DFT results

Crystal	Space group	Method	Result
O4 Si1 Zr1	Fmmm, No. 69	SevenNet-0 (machine-learned potential)	cell volume V (Z = 8) 1180 Å³; volume per atom 24.58 Å³
Ga3 N6 Sc2 Y1	P3m1, No. 156	PET-MAD-S 1.6 (machine-learned potential)	volume of the unit cell (Z = 1) 130.1 Å³; volume per atom 10.84 Å³
C4 Nb2 Ti1 W1	Cm, No. 8	HISS+SOC	unit-cell volume 173.5 Å³; number of atoms in the cell 16; volume per atom 10.84 Å³
Na2 O7 W2	Cmce, No. 64	r2SCAN+rVV10	volume of the conventional unit cell (88 atoms) 1236 Å³; volume per atom 14.04 Å³
MgPbSn2Te4	P2/m	PET-OMAD-S (machine-learned potential)	unit cell volume (8 atoms) 243.9 Å³
Si2CGe	P3m1	GFN1-xTB (tight binding)	volume of the unit cell 132.6 Å³; number of atoms in the cell 8
Co1 Ta7	Pm-3, No. 200	EAM (force field)	cell volume 141.5 Å³; number of atoms in the cell 8
BeMnFeNi	P1	PBE	volume of the unit cell 166.9 Å³; number of formula units Z 4
rock-salt BN	-	HSE06	volume of the unit cell (Z = 4) 41.70 Å³
CeCdZr3N6	Cmc21	r2SCAN	volume of the unit cell (Z = 4) 576.8 Å³
ReB4	P63/mmc	vdW-DF3-opt2	cell volume 80.20 Å³; number of formula units Z 2
γ-TiCu	P4/nmm, No. 129	PBE	unit cell volume (Z = 2) 57.93 Å³; volume per atom 14.48 Å³
AcCl3	P63/m	r2SCAN+rVV10	unit cell volume (Z = 2) 228.7 Å³
N1 Nb1 O7 Rb4 Sr2 Zr1	Pc, No. 7	r2SCAN+rVV10	conventional cell volume (32 atoms) 546.9 Å³; volume per atom 17.09 Å³
Cu1 F6 Mg1 Na1	P312, No. 149	r2SCAN+rVV10	unit cell volume 107.4 Å³; number of formula units Z 1; volume per atom 11.93 Å³
BaAuZn2Si	I4mm	HSEsol	unit-cell volume 209.6 Å³; number of atoms in the cell 10; volume per atom 20.96 Å³
CuGa2Te4	Ama2	r2SCAN+rVV10	conventional cell volume (28 atoms) 803.2 Å³
HfRh6Al5	Cmmm	PBEsol	unit cell volume (24 atoms) 332.0 Å³
C14 Laves phase NbFe2	P63/mmc	B3LYP	volume of the conventional unit cell 174.0 Å³; number of atoms in the cell 12
Cu1 Li2 P1 S4	I-42m, No. 121	r2SCAN	unit cell volume 292.0 Å³; number of formula units Z 2
As1 Na3 S4	Pmn21, No. 31	HSE06	volume of the unit cell (16 atoms) 437.1 Å³
UAl2	Fd-3m	TM	volume of the conventional unit cell 441.7 Å³; number of formula units Z 8
B1 Cd2 O6 V1	R3, No. 146	PBEsol	conventional cell volume (hexagonal axes) 335.6 Å³; number of formula units Z 3
In4PAsSb2	R3m	SevenNet-l3i5 (machine-learned potential)	unit cell volume (hexagonal axes) 775.0 Å³; number of formula units Z 3